Hg5SeTe4 in I-4m2 / r2SCAN / conventional cell volume: 687.1 Å³ / number of formula units Z: 2
Mg₃SnO in Pm-3m / r2SCAN / conventional cell volume: 82.08 Å³ / number of formula units Z: 1
hafnium(IV) oxide in Pbcn / HSE06 / conventional cell volume (Z = 4): 145.0 Å³
ThNbC₂ in Pnma / PBEsol / conventional cell volume (16 atoms): 234.4 Å³
ZnBe2S3 in Fdd2 / r2SCAN+rVV10 / conventional cell volume: 1524 Å³ / number of formula units Z: 16
FeNiAs in P4/nmm / PBEsol / conventional cell volume: 73.14 Å³ / number of formula units Z: 2
PtNi₃SiGe₃ in Pm / MACE-MPA-0 (machine-learned potential) / conventional cell volume (Z = 1): 113.0 Å³ / volume per atom: 14.12 Å³
Sr₂Si₂AsP₃ in C2 / r2SCAN / conventional cell volume: 377.9 Å³ / number of formula units Z: 2
Lu₄Sc₂Zn₅Si in Cm / r2SCAN / conventional cell volume: 475.8 Å³ / number of atoms in the cell: 24
Zr₂RuPtAs₂ in P2₁/m / PBEsol / conventional cell volume: 197.5 Å³ / number of atoms in the cell: 12
Ga₂Al₂As₃P in Fmm2 / SevenNet-0 (machine-learned potential) / conventional cell volume: 732.1 Å³ / number of formula units Z: 4
Bi₃ScS₆ in R-3 / r2SCAN+rVV10 / conventional cell volume (hexagonal axes, Z = 6): 1562 Å³ / volume per atom: 26.04 Å³
coldwellite (Pd₃Ag₂S) / r2SCAN / conventional cell volume: 386.4 Å³ / number of formula units Z: 4
LiBiNF in P3m1 / rev-vdW-DF2 / conventional cell volume: 65.56 Å³ / number of formula units Z: 1 / volume per atom: 16.39 Å³
Ti₄Sb₃ in I-43d / r2SCAN / conventional cell volume (Z = 4): 549.4 Å³
YNbCoAu in Amm2 / r2SCAN / conventional cell volume (8 atoms): 150.3 Å³
ErPSe₄ in P-1 / r2SCAN / conventional cell volume (12 atoms): 339.0 Å³
PtSi in Fm-3m / PBE / conventional cell volume: 128.8 Å³ / number of formula units Z: 4
Au₂SbS₂ in C2/m / r2SCAN+rVV10 / conventional cell volume: 484.4 Å³ / number of formula units Z: 4
A15 V₃Pd in Pm-3n / HSE12 / conventional cell volume (Z = 2): 107.5 Å³
Sc4Ta2C5 in P1 / r2SCAN / conventional cell volume (11 atoms): 146.1 Å³
Pd2NiSn in Fm-3m / r2SCAN / conventional cell volume (Z = 4): 240.6 Å³ / volume per atom: 15.03 Å³
Ca₂SiSe₄ in P2₁/m / PBEsol / conventional cell volume: 345.2 Å³ / number of atoms in the cell: 14
TiVGe₄ in F222 / PBE / conventional cell volume (24 atoms): 371.9 Å³